Calculations on Y2MgIr3Ge4 [P-4m2] with r²SCAN yield an E_form of -0.74 eV per atom.